Within r²SCAN+rVV10, a cubic HfN(100)/rutile IrO₂(110) stack is found to have a separation work of 4.68 J/m^2, a shortest nearest-neighbour distance across the interface of 2.09 Å and a work function difference (HfN minus IrO₂) of -3.88 eV.
a hexagonal WB₂(0001)/chalcopyrite CaGeN₂(101) stack was studied in r²SCAN+rVV10 (remark: this method failed a lab check: work of separation), where its separation work equals 2.71 J/m^2.
Within r²SCAN+rVV10, Cmcm VB(001) on P63/mmc Ti2AlC(0001) is found to have a separation work of 4.72 J/m^2, a shortest nearest-neighbour distance across the interface of 2.25 Å and a work function difference (VB minus Ti₂AlC) of -0.76 eV.
Within r²SCAN+rVV10, R-3m Sb(0001) on Pnma LaFeO3(110) (remark: this method failed a lab check: work of separation) is found to have a separation work of 0.33 J/m^2.
Within r²SCAN+rVV10, a fcc Al(100)/hexagonal ZnO(101̄0) stack (remark: this method failed a lab check: work of separation) is found to have a separation work of 1.88 J/m^2.
a β-W(100)/tetragonal Hf₃Ge₂(100) stack was studied in r²SCAN+rVV10, where its separation work equals 4.75 J/m^2, its shortest nearest-neighbour distance across the interface equals 2.52 Å and its work function difference (W minus Hf₃Ge₂) equals 1.65 eV.
Within r²SCAN+rVV10, Sc₂Si₂O₇(111) (thortveitite type) covered by Rh(001) (remark: this method failed a lab check: a work of adhesion's change between two substrates) is found to have an ideal work of separation (W_sep) of 1.24 J/m^2, an adhesion work (no more than twice the surface energy of the metal) of 1.24 J/m^2 and a Young–Dupré contact angle of 127 °.
Within r²SCAN+rVV10, a wurtz-stannite Cu₂MgSiS₄(010)/tetragonal BaSe₃(100) stack is found to have a separation work of 0.42 J/m^2, a shortest nearest-neighbour distance across the interface of 2.41 Å and a dipole-induced potential shift at the interface of 0.16 eV.
a rhombohedral Bi₂Te₃(0001)/paraelectric BaAl₂O₄(0001) stack was studied in r²SCAN+rVV10, where its separation work equals 0.35 J/m^2, its shortest nearest-neighbour distance across the interface equals 3.04 Å and its dipole-induced potential shift at the interface equals -0.32 eV.
Fm-3m NaF(100) on I4/mmm Sr4As2O(001), fit 2 was studied in r²SCAN+rVV10, where its separation work equals 0.438 J/m^2, its shortest nearest-neighbour distance across the interface equals 2.79 Å and its dipole-induced potential shift at the interface equals -1.08 eV.
TiSi(001) (FeB type) covered by CuAu(101) was studied in r²SCAN+rVV10, where its ideal work of separation (W_sep) equals 2.83 J/m^2, its adhesion work (no more than twice the surface energy of the metal) equals 2.81 J/m^2, its Young–Dupré contact angle equals 0 ° and its interlayer distance at the interface equals 1.54 Å.
Within r²SCAN+rVV10, a cubic YZn(110)/cation-ordered rock-salt Li₃NbO₄(110) stack (remark: this method failed a lab check: work of separation) is found to have a separation work of 1.23 J/m^2.